Calculated properties

- MgFe2O4 (magnesium ferrite) [Cmcm]: r2SCAN+U formation energy -2.01 eV per atom; vs lab value: MgFe2O4 (magnesioferrite, cubic, Fd-3m): formation enthalpy = -1430 kJ/mol (298 K)
- Li3RuO4 [P2/c]: hybrid DFT (HSE06) theoretical band gap 2.82 eV
- MnAt2O6 [P21]: r2SCAN+U electron effective mass 1.10 electron masses
- Cr2C (dichromium carbide) [Pnma]: DFT (r2SCAN) mean Bader basin volume (Cr) 10.2 Å³, mean Bader basin volume (C) 9.6 Å³
- tantalum tungsten molybdenum carbide (Ta2WMo2C5) [P3m1]: PET-OMat-S (machine-learned potential) lowest optical phonon at the zone centre (negative if imaginary) 77.16 cm⁻¹
- PtP2O6F2 [P-3], at 600 K: r2SCAN+rVV10 lattice thermal conductivity 3.4 W/(m K), isotopically pure lattice thermal conductivity 3.4 W/(m K), lattice thermal conductivity in 100 nm grains 2.5 W/(m K), lattice thermal diffusivity 1.2 mm²/s, isochoric heat capacity 2.89 MJ/(m³ K), heat capacity weighted anharmonic linewidth percent of frequency 4.4
- MoLi3O3F3 [R3], pressure: 3 GPa: DFT-PBEsol (remark: without LO-TO splitting) highest zone-center phonon 928 cm⁻¹
- triclinic iron vanadate: r2SCAN+U energy above hull 0.0 meV/atom, density 3.64 g/cm³; vs lab value: density = 3650 kg/m³